Calculated properties

compound, symmetry, system, theory, result
tetragonal SrPdP, "I4_1md, No. 109", "ε = -1.5% along [100], all other strain components zero", HSE06, softest optical mode frequency at q = 0 (negative if unstable) 96.86 cm^-1
full-Heusler MnCo2Al, -, -, MACE-MPA-0 (machine-learned potential), softest optical mode frequency at q = 0 (negative if unstable) 219.3 cm^-1
rhombohedral LiNiC2O6, "R-3, No. 148", -, PET-OMat-S (machine-learned potential), softest optical mode frequency at q = 0 (negative if unstable) 169.2 cm^-1
hexagonal Ru5Cu, "P-62m, No. 189", -, PBEsol, softest optical mode frequency at q = 0 (negative if unstable) 162.3 cm^-1; phonon-limited basal-plane resistivity at room temperature 26.84 micro-ohm cm; phonon contribution to the c-axis resistivity at room temperature 21.34 micro-ohm cm; EPC constant λ 0.411; electron mean free path at room temperature 4.552 nm
KRhSe2, R3m, -, PET-OMAD-S (machine-learned potential), softest optical mode frequency at q = 0 (negative if unstable) 98.62 cm^-1
monoclinic RbNaTeBr4Cl2, "C2, No. 5", -, HSE06, softest optical mode frequency at q = 0 (negative if unstable) 18.57 cm^-1
orthorhombic CaAl2Te2Se2, "Pnc2, No. 30", -, PBEsol, softest optical mode frequency at q = 0 (negative if unstable) 48.32 cm^-1; mean electronic dielectric constant ε∞ 7.474; long-wavelength refractive index n∞ averaged over polarisation directions 2.734
tetragonal MoNb2Ru3, "P4/mmm, No. 123", -, PET-OMat-S (machine-learned potential), softest optical mode frequency at q = 0 (negative if unstable) 54.87 cm^-1